Task: estimate the PBEsol result for μ-Nb6Fe7 (R-3m).
Answer: volume of the conventional unit cell (hexagonal axes, Z = 3) 526.1 Å³

Q: What does LDA give for NiCu (P3m1)?
A: The volume of the conventional unit cell is 41.85 Å³ and the number of formula units Z is 2.

Q: What does r2SCAN+rVV10 give for cadmium diarsenide (I4_122, No. 98)?
A: The volume of the conventional unit cell (Z = 4) is 298.8 Å³.

Q: What does r2SCAN give for Rh7B3 (P6_3mc, No. 186)?
A: The volume of the conventional unit cell (Z = 2) is 231.8 Å³.

Q: What does r2SCAN give for Pd4InAl3 (R-3m, No. 166)?
A: The volume of the conventional unit cell (hexagonal axes, 24 atoms) is 362.2 Å³ and the volume per atom is 15.09 Å³.

Q: What does SevenNet-l3i5 (machine-learned potential) give for Pd2AuAgZn2 (P-6m2, No. 187)?
A: The volume of the conventional unit cell is 95.37 Å³, the number of atoms in the cell is 6 and the volume per atom is 15.90 Å³.

Q: What does PBEsol give for TaNbP2 (Pmm2, No. 25)?
A: The volume of the conventional unit cell (4 atoms) is 62.13 Å³ and the volume per atom is 15.53 Å³.

Q: What does r2SCAN+rVV10 give for KCu2Cl4F (P-1, No. 2)?
A: The volume of the conventional unit cell (Z = 2) is 355.0 Å³.

Q: What does r2SCAN give for LuAlF6 (P42/n)?
A: The volume of the conventional unit cell (32 atoms) is 464.0 Å³ and the volume per atom is 14.50 Å³.

Task: estimate the r2SCAN result for Cs3Bi3SeS5 (Cm).
Answer: volume of the conventional unit cell (Z = 2) 752.2 Å³ and volume per atom 31.34 Å³

Task: estimate the r2SCANh+SOC result for strontium orthostannate (Cmce, No. 64).
Answer: volume of the conventional unit cell (28 atoms) 412.7 Å³

Q: What does PBE give for niobium pentoxide (Pbam, No. 55)?
A: The volume of the conventional unit cell is 248.7 Å³, the number of atoms in the cell is 14 and the volume per atom is 17.76 Å³.

Q: What does PBEsol give for HgMnSe2 (P3m1, No. 156)?
A: The volume of the conventional unit cell is 106.2 Å³ and the number of atoms in the cell is 4.

Q: What does r2SCAN give for NaTbSi2O6 (P-1, No. 2)?
A: The volume of the conventional unit cell (30 atoms) is 423.9 Å³.

Task: estimate the SevenNet-l3i5 (machine-learned potential) result for BaSrCd2F8 (Cm).
Answer: volume of the conventional unit cell 420.2 Å³ and number of atoms in the cell 24

Task: estimate the SevenNet-0 (machine-learned potential) result for AgNaSn2F6 (R3, No. 146).
Answer: volume of the conventional unit cell (hexagonal axes, Z = 3) 493.0 Å³